In7Sn5 (Pmm2) by r2SCAN => occupation n_5s per In atom 1.4, indium 5s band centre (filled states only, Fermi level at zero) -4.51 eV, occupation n_5p per In atom 1.7, indium 5p band centre (filled states only, Fermi level at zero) -3.76 eV, occupation n_5s per Sn atom 1.6, tin 5s band centre (filled states only, Fermi level at zero) -6.49 eV